{"formula": "InSb2Te4", "sg": "R-3m", "xc": "r2SCAN with the coupling to phonons", "Sommerfeld coefficient γ in r2SCAN [mJ/(mol K²)]": 15.74}